Computed values

When a Sr substitutional on Hf paired with an Y substitutional on Hf in Hf1 O4 Zr1 (space group #7) (compositionally ordered alloy) is calculated with DFT-HSE06 (remark: shallow levels aren't counted), the lowest charge at which the defect is stable is -3 e.